DFT results

CuAmS2 (space group P21/c) was studied in r2SCAN, where its size of the spin moment per americium atom with spin-orbit interaction included equals 5.75 μ_B and its total spin moment (SOC included) equals 5.85 μB per formula unit.

Within r2SCAN+rVV10, Rb<sub>2</sub>PtC<sub>2</sub>(10-10)/Ta<sub>3</sub>N<sub>5</sub>(110) is found to have an interfacial work of separation of 0.700 J/m^2, a minimum distance across the interface d<sub>min</sub> of 2.81 Å and an interfacial dipole energy of -2.89 eV.

a film of rhombohedral Ga<sub>2</sub>O<sub>3</sub>(0001) on PbS(111) was studied in r2SCAN+rVV10 with HSE06 band edges, where its valence band offset ΔE<sub>v</sub> (positive if lower in PbS) equals -3.54 eV.

Ca3In4Sn (space group Cmcm) was studied in r2SCAN, where its principal EFG component V<sub>zz</sub> at the Sn site equals -15.7 ×10²¹ V/m² and its EFG asymmetry (Sn) equals 0.48.

Within r2SCAN, Mg3N2 (space group P63/mmc) is found to have a min. optical phonon freq. at Γ (imag. as negative) of 144.1 cm⁻¹, an orientation-averaged phonon thermal conductivity at 300 K of 11.64 W/(m·K), a basal-plane (⊥ c) lattice thermal conductivity at T = 300 K of 10.17 W/(m·K), a lattice thermal conductivity parallel to c (300 K) of 14.58 W/(m·K) and a mean κ<sub>lat</sub> of the monoisotopic crystal at T = 300 K of 11.88 W/(m·K).

ZnFeF<sub>5</sub>·2H<sub>2</sub>O (space group No. 74) was studied in r2SCAN+U shifted to the HSE06 gap, where its n<sub>∞</sub> equals 1.50, its electronic dielectric constant equals 2.25, its refractive index at 589 nm equals 1.51, its birefringence Δn at long wavelengths equals 0.025, its refractive-index anisotropy at 589 nm equals 0.024 and its Abbe value equals 48.

ordered Cs<sub>0.5</sub>K<sub>0.5</sub>InO (space group No. 8) (+2.4% shear strain between [001] and [010]) was studied in HSE06, where its min. optical phonon freq. at Γ (imag. as negative) equals 50.26 cm⁻¹.

Within r2SCAN, Sc2Ir2Ga (space group Immm) is found to have a magnitude of the Ga quadrupole coupling constant of 67.8 MHz and a highest zero-field quadrupole resonance frequency of the Ga nuclei of 35.9 MHz.

Within r2SCAN+rVV10, C<sub>12</sub>H<sub>24</sub>Cl<sub>2</sub>CuN<sub>4</sub>O<sub>18</sub>Sr<sub>2</sub> (space group No. 2) is found to have a Pugh's ratio B/G of 2.31, a longitudinal elastic wave velocity (v<sub>l</sub>) of 4.07 km s⁻¹, a transverse elastic wave velocity v<sub>t</sub> of 2.13 km s⁻¹, an average elastic wave velocity v<sub>m</sub> of 2.39 km s⁻¹, a T<sub>Debye</sub> of 329 K and a minimum lattice contribution to the thermal conductivity of 0.99 W/(m·K).

Within r2SCAN, Y4MgAuZn2 (space group R-3m) (remark: metallic, and in good metals electrons carry most of the heat) is found to have a Pugh's ratio B/G of 2.06, a longitudinal elastic wave velocity (v<sub>l</sub>) of 4.15 km s⁻¹, a transverse elastic wave velocity v<sub>t</sub> of 2.26 km s⁻¹, an average elastic wave velocity v<sub>m</sub> of 2.52 km s⁻¹, a T<sub>Debye</sub> of 261 K and a minimum lattice contribution to the thermal conductivity of 0.58 W/(m·K).

Within HSE06, a sheet of SnZnS2 (two layers, parallel, S over a hollow) is found to have a calculated electronic band gap of 0.00 eV.

MgO<sub>4</sub>V<sub>2</sub> (space group No. 57) was studied in r2SCAN+U, where its principal EFG component V<sub>zz</sub> at the Mg site equals 1.90 ×10²¹ V/m², its EFG asymmetry (Mg) equals 0.62, its magnitude of the Mg quadrupole coupling constant equals 9.15 MHz, its highest zero-field quadrupole resonance frequency of the Mg nuclei equals 2.58 MHz, its principal EFG component V<sub>zz</sub> at the V site equals -6.31 ×10²¹ V/m² and its EFG asymmetry (V) equals 0.33.

Within r2SCAN, La<sub>2</sub>Pt<sub>3</sub>ScSi<sub>4</sub> (space group No. 115) is found to have a NN Pt–Si separation of 2.44 Å, a NN Sc–Si separation of 2.67 Å and a NN La–Si separation of 3.24 Å.

AtBr<sub>2</sub>Li<sub>3</sub> (space group No. 9) was studied in r2SCAN+rVV10 shifted to the HSE06 gap, where its threshold energy for direct absorption of 1 per micrometer equals 4.77 eV, its calculated optical absorption onset relative to E<sub>g</sub> equals 0.10 eV, its threshold energy for direct absorption of 10 per micrometer equals 5.57 eV, its absorption coefficient at 589 nm from direct transitions equals 0.00 per μm and its η<sub>max</sub> of an ideal 0.5 μm thick solar cell (direct transitions only) equals 0.0 %.

Within r2SCAN+rVV10 with HSE06 band edges, P63/mmc V2AlC(0001) on P21/m TiS3(001) (remark: this method failed a lab check: a barrier's change between two metals on one substrate) is found to have a Schottky barrier height for electrons of 0.0576 eV and a Schottky barrier height for holes of 1.03 eV.

Within r2SCAN+rVV10, Fr2PtPo2 (space group Immm) is found to have an avg. Bader vol. (Fr) of 44.0 Å3, an avg. Bader vol. (Pt) of 30.1 Å3 and an avg. Bader vol. (Po) of 44.3 Å3.

Within r2SCAN, BaPt5Ge2 (space group Immm) is found to have an electronic density of states N(E<sub>F</sub>) with SO coupling of 0.34 per eV per atom.

Within r2SCAN, InMg<sub>8</sub>Pd<sub>2</sub> (space group No. 12) (remark: metallic, and in good metals electrons carry most of the heat) is found to have a Pugh's ratio B/G of 2.03, a longitudinal elastic wave velocity (v<sub>l</sub>) of 4.72 km s⁻¹, a transverse elastic wave velocity v<sub>t</sub> of 2.57 km s⁻¹, an average elastic wave velocity v<sub>m</sub> of 2.87 km s⁻¹, a T<sub>Debye</sub> of 316 K and a minimum lattice contribution to the thermal conductivity of 0.75 W/(m·K).

Within HSE06, CoO<sub>8</sub>RuSr<sub>4</sub> (space group No. 65) is found to have a calculated smallest direct band-gap energy E<sub>g</sub>,dir of 2.66 eV.

Within r2SCAN, AlCFeV (space group No. 164) is found to have an avg. Bader vol. (V) of 10.0 Å3, an avg. Bader vol. (Fe) of 11.9 Å3, an avg. Bader vol. (Al) of 13.6 Å3 and an avg. Bader vol. (C) of 9.3 Å3.

Within r2SCAN+rVV10 with HSE06 band edges, a film of PbSe(100) on FeSi(100) is found to have a valence band offset ΔE<sub>v</sub> (positive if lower in FeSi) of 0.506 eV.

Holes in beta-Zn2V2O7 (space group C2/m) was studied in r2SCAN + SOC, where its thermoelectric power at 900 K and a carrier density of 1e+18 cm⁻³ equals 802 uV/K, its thermoelectric power at 900 K and a carrier density of 1e+19 cm⁻³ equals 604 uV/K, its thermoelectric power at 900 K and a carrier density of 1e+20 cm⁻³ equals 406 uV/K and its thermoelectric power at 900 K and a carrier density of 1e+21 cm⁻³ equals 211 uV/K.

Within PET-OMat-S (machine-learned potential), ordered MgSe<sub>0.5</sub>Te<sub>0.5</sub> (space group No. 122) (-1.5% biaxial strain in the (100) plane) is found to have an elastic strain energy of 1.617 meV per atom and a mean in-plane stress σ<sub>∥</sub> (positive = tensile) of -0.593 GPa.

Within r2SCAN+rVV10, ordered SnPbSTe<sub>0.5</sub>Se<sub>0.5</sub> (space group No. 6) (+2.4% uniaxial strain along [100], other dimensions held) is found to have a min. optical phonon freq. at Γ (imag. as negative) of 26.09 cm⁻¹.